DFT results

GaAg₉Se₆ [P2₁3, No. 198]; r²SCAN; cell volume V (64 atoms) 1400 Å³